Calculated properties

Task: estimate the PET-OMAD-S (machine-learned potential) result for tetragonal CrB in I4₁/amd, #141.
Answer: softest optical mode frequency at q = 0 (negative if unstable) 184.8 cm-1, linear CTE α_avg (300 K) 5.988 ×10⁻⁶ K⁻¹, overall Grueneisen parameter (T = 300 K) 1.438, constant-pressure heat capacity at 300 K 34.10 J/(mol K) and entropy at 298.15 K 26.98 J/(mol K)
Experiment gives CrB (Cmcm) a heat capacity of 8.561 cal/(mol K) (298 K). Experiment gives CrB (CrB type, Cmcm) a linear thermal expansion coefficient of 12.3 10⁻⁶/K. Experiment gives CrB (orthorhombic, Cmcm) a standard entropy of 29 J/(mol K) (298 K).

Q: What does DFT-PBEsol give for KLuS₂ in R3̄m, #166?
A: The entropy at 298.15 K is 132.36 J/(mol K).